Within r²SCAN+D3(BJ), AsO2 (space group Im-3m, No. 229) (remark: without LO-TO splitting) is found to have a highest phonon wavenumber at q = 0 (without LO–TO splitting) of 650 cm^-1.